Calculated properties

Crystal & Symmetry & Case & Theory & Change in net magnetic moment per vacancy [μ_B] \\
\hline
In2Ti6N7 & P-3m1 & neutral vacant In site & DFT-r2SCAN & 0.00 \\
Ba5In4Te4S7 & Imm2 & neutral S vacancy & DFT-r2SCAN & 0.00 \\